Calculated properties

| Crystal | Symmetry | Functional | Remark | Result |
|---|---|---|---|---|
| MgO4Sc2 | Fd-3m | r2SCAN | - | unit cell volume (56 atoms) 669.2 Å³; volume per atom 11.95 Å³ |
| HNbRu3 | Pm-3m | r2SCAN | - | unit-cell volume 59.95 Å³; number of formula units Z 1 |
| AgAuI2In2N2 | C2 | PBE+D3(BJ) | - | unit cell volume (16 atoms) 393.2 Å³; volume per atom 24.58 Å³ |
| MgNiSi | P4/nmm | PBEsol | - | cell volume V 88.74 Å³; number of atoms in the cell 6 |
| Bi4PbS7 | Cm | r²SCAN+rVV10 | - | conventional cell volume 621.8 Å³; number of atoms in the cell 24; volume per atom 25.91 Å³ |
| PbS | F-43m | PET-OMAD-S (machine-learned potential) | - | unit-cell volume (Z = 4) 278.3 Å³ |
| MoN2Ta | P-6m2 | PBE | - | cell volume (Z = 1) 42.50 Å³ |
| SSeZn2 | P3m1 | PBE | - | volume of the unit cell 87.54 Å³; number of formula units Z 1; volume per atom 21.88 Å³ |
| α-P2Zn3 | P42/nmc | PBE | - | volume of the conventional unit cell 753.6 Å³; number of atoms in the cell 40 |
| LuRu2Sc | Fm-3m | PBEsol | - | volume of the unit cell 268.8 Å³; number of atoms in the cell 16 |
| AlCa2Cu3 | P63/mmc | PET-MAD-S 1.6 (machine-learned potential) | - | unit cell volume 217.1 Å³; number of atoms in the cell 12 |
| Sn6SiS4O4 | F-43m | rVV10 | - | cell volume V (60 atoms) 1296 Å³; volume per atom 21.61 Å³ |
| NiAgIr6 | P4/mmm | PET-OMat-S (machine-learned potential) | - | volume of the conventional unit cell 115.8 Å³; number of formula units Z 1 |
| Pd | Fm-3m | PBEsol | - | volume of the conventional unit cell (4 atoms) 58.24 Å³ |
| hexagonal close-packed Mg | - | PBE | - | unit cell volume 47.28 Å³; number of atoms in the cell 2 |
| SSn | P63mc | rev-vdW-DF2 | doubtful | cell volume V (4 atoms) 105.1 Å³; volume per atom 26.28 Å³ |